Formula & Symmetry & System & Theory & Cu solution enthalpy [eV] & Copper solution energy E$_{sol}$ at saturation [eV] & Change in supercell volume due to one Cu atom [Å3] & Change in heat of solution ΔH$_{sol}$ on going from the elemental reference to saturation [eV] \\
\hline
Mg2HfTi2CN4 & R3m & dilute Cu solute & r2SCAN meta-GGA & 3.15 & 3.26 & 9.3 & 0.11 \\
ordered W$_{0.75}$Mo$_{0.25}$C & #187 & isolated Cu solute atom & DFT (PBEsol) & 4.00 & 4.00 & -0.8 & 0.00 \\